First-principles data

Crystal & Space group & Method & Average Bader volume per Ce atom [Å³] & Average Bader volume per Sc atom [Å³] & Average Bader volume per Ru atom [Å³] \\
\hline
CeSc3Ru3 & R3m & r²SCAN & 20.0 & 11.8 & 25.9 \\